Simulation summary

AlV2O4 (Imma) was studied in r2SCAN+U, where its shear modulus μ equals 117 GPa and its Young's modulus E equals 285 GPa.
Within r2SCAN, Zr10Zn3Bi3 (P-62m) is found to have an unscreened Drude plasma energy of 2.14 eV, a lowest bare plasma energy over all polarisations of 1.45 eV, a lowest bulk plasmon energy of 16.37 eV, an absorptance averaged over the solar spectrum in the opaque limit of 47 %, a VLT (10 nm film) of 25 % and a hyperbolic spectral bandwidth Δ(ħω) of 0.00 eV.
Within r2SCAN, Y2Rh3Ir2B4 (Fmmm) is found to have a shear modulus μ of 107 GPa, a Young's modulus E of 275 GPa, a Poisson's ratio of 0.28, a calculated density of 10.2 g/cc, a bulk modulus under hydrostatic loading of 208 GPa and an A_U of 0.29.
FeCo4Pt3 (Immm) was studied in r2SCAN, where its second-order elastic constant C44 equals 126 GPa, its second-order elastic constant C55 equals 117 GPa and its second-order elastic constant C66 equals 131 GPa.
Within r2SCAN, Na2LiPaS4 (P2/m) is found to have an average volume per atom of 21.7 A^3/atom.
Within PET-MAD-S 1.6 (machine-learned potential), ZrNb5 (C2/m) is found to have a ΔH_f of 0.03 eV per atom.
Within LDA, Ge3Si2C (P3m1) (biaxial ε_∥ = +1.6%, (11-20) plane) is found to have a DOS near E_F (about ±0.2 eV) of 0.101 states/eV per atom, an elastic strain energy of 5.919 meV/atom and an average in-plane stress (tensile positive) of 3.241 GPa.
Within r2SCAN, MnCoIrGe (F-43m) is found to have a shear modulus μ of 79.0 GPa, a Young's modulus E of 211 GPa, a Poisson's ratio of 0.34, a calculated density of 12.1 g/cc, a bulk modulus under hydrostatic loading of 216 GPa and an A_U of 0.98.
Ca3PdAu8 (R3m) was studied in r2SCAN, where its CIELAB lightness L* equals 79, its a* coordinate in CIELAB color space equals 4, its CIE 1976 b* coordinate equals -1 and its C* equals 5.
Ca3Cr2O8 (C2/c) was studied in HSE06 (remark: the magnetic order is undecided), where its largest atomic magnetic moment equals 0.76 Bohr magnetons, its magnetic polarization J equals 0.00 T and its min(E_non-FM) − E_FM equals -0.7 meV per magnetic atom.
Within r2SCAN, Ti2V2Ru (I4/mmm) is found to have an electronic density of states at the Fermi level N(E_F) of 0.65 per eV per atom.
Within r2SCAN, Ti4ZnN2 (Cmcm) is found to have a CIELAB lightness L* of 77, an a* coordinate in CIELAB color space of 0.00, a CIE 1976 b* coordinate of 5 and a C* of 5.
NbW4Mo5 (P4/mmm) was studied in PET-OMat-S (machine-learned potential), where its bulk modulus equals 260 GPa.
Within HSE06, SrC2 (C2/m) is found to have a frequency of the lowest Γ-point optical mode (negative values denote imaginary frequencies) of 62.36 1/cm.
Within r2SCAN, Hf3SnN2 (P63/mmc) is found to have a calculated density of 12.71 g/cc, an energy relative to competing phases of 52 meV/atom, an E_coh of 6.68 eV per atom and a density of states at the Fermi energy of 0.24 per eV per atom.
UB4O8 (C2/c) (temp. 300 K) was studied in r2SCAN+U, where its median mean free path of heat-carrying phonons equals 70 nm, its median group speed of heat-conducting phonon modes equals 3.2 km s⁻¹ and its median τ_ph (heat carriers) equals 21 ps.